{"compound": "Hf3Al4B2", "space_group": "R32", "method": "PET-OMat-S (machine-learned potential)", "cell volume (hexagonal axes, Z = 3) [Å³]": 413.7, "volume per atom [Å³]": 15.32}
{"compound": "Ta2V2CN3", "space_group": "Pm", "method": "DFT-PBEsol", "volume of the unit cell [Å³]": 77.80, "number of atoms in the cell": 8}
{"compound": "CdI2-type I2Mg", "space_group": "P-3m1", "method": "PBE+D3", "remark": "doubtful", "volume of the unit cell (Z = 1) [Å³]": 104.0}
{"compound": "PTe2TiZr", "space_group": "R3m", "method": "PBE+D3(BJ)", "volume of the conventional unit cell (hexagonal axes) [Å³]": 332.2, "number of formula units Z": 3, "volume per atom [Å³]": 22.14}
{"compound": "NW", "space_group": "P63/mmc", "method": "PET-OMAD-S (machine-learned potential)", "unit cell volume [Å³]": 80.28, "number of formula units Z": 4}
{"compound": "N2ScTi", "space_group": "P63/mmc", "method": "DFT (r2SCAN)", "volume of the unit cell (8 atoms) [Å³]": 82.88}
{"compound": "PtSn2", "space_group": "P-3m1", "method": "r2SCAN+rVV10", "volume of the conventional unit cell (Z = 1) [Å³]": 68.55}
{"compound": "F4Li2Mg", "space_group": "Pbam", "method": "DFT (r2SCAN)", "volume of the unit cell [Å³]": 135.8, "number of atoms in the cell": 14, "volume per atom [Å³]": 9.700}